Simulation summary

At the MACE-MPA-0 (machine-learned potential) level, ZnCdGe2As4 (P1) shows a conventional cell volume (24 atoms) of 597.8 Å³ and a volume per atom of 24.91 Å³. According to r²SCAN, Ge5S2SeTe2 (C2/m) has a conventional cell volume (20 atoms) of 459.1 Å³ and a volume per atom of 22.96 Å³. At the mBEEF level, orthorhombic CaBa2O3 (Immm) shows a conventional cell volume of 227.7 Å³, a number of formula units Z of 2 and a volume per atom of 18.97 Å³. According to r²SCAN, dhcp Pr (P63/mmc) has a conventional cell volume (4 atoms) of 146.8 Å³ and a volume per atom of 36.69 Å³.